First-principles data

SCAN gives 2H-zinc monosulfide a volume of the unit cell of 77.50 Å³ and a number of formula units Z of 2.
HSEsol predicts that Rb2Te3 (Pnma) has a unit cell volume (Z = 4) of 790.8 Å³ and a volume per atom of 39.54 Å³.
PET-OMat-S (machine-learned potential) gives Mg4RhPd2Ag (R-3m, #166) a unit cell volume (hexagonal axes, 24 atoms) of 393.6 Å³ and a volume per atom of 16.40 Å³.
SevenNet-0 (machine-learned potential) gives TiMo2RuN2 (Imm2, #44) a conventional cell volume of 144.4 Å³, a number of formula units Z of 2 and a volume per atom of 12.03 Å³.
MACE-MPA-0 (machine-learned potential) predicts that Cu2Al2SeTe3 (Cm) has a unit-cell volume of 857.2 Å³, a number of formula units Z of 4 and a volume per atom of 26.79 Å³.
r2SCAN+rVV10 gives SrSc2Se4 (Pnma, #62) a conventional cell volume of 685.2 Å³ and a number of formula units Z of 4.
r²SCAN gives ZnHgSTe (R3m, #160) a volume of the unit cell (hexagonal axes) of 325.9 Å³, a number of atoms in the cell of 12 and a volume per atom of 27.16 Å³.
MACE-MPA-0 (machine-learned potential) predicts that ScZn3GaO6 (R3m, #160) has a unit cell volume (hexagonal axes) of 395.7 Å³ and a number of formula units Z of 3.